Computed values

Compound & Space group & Theory & Volume of the unit cell [Å³] & Number of atoms in the cell \\
\hline
TbReCo & P3m1 & r2SCAN meta-GGA & 205.7 & 12 \\